{"formula": "half-Heusler MnCuSb", "xc": "DFT (r2SCAN)", "phonon free energy Fph(50 K) [meV per atom]": 25, "phonon free energy Fph(100 K) [meV per atom]": 20, "phonon free energy Fph(200 K) [meV per atom]": -2, "phonon free energy Fph(298 K) [meV per atom]": -35, "phonon free energy Fph(600 K) [meV per atom]": -182, "phonon free energy Fph(1000 K) [meV per atom]": -436}
{"formula": "Pb1 Se1 Sn4 Te4", "sg": "R3m, No. 160", "xc": "r2SCAN+rVV10", "formation energy per atom [eV atom⁻¹]": -0.35}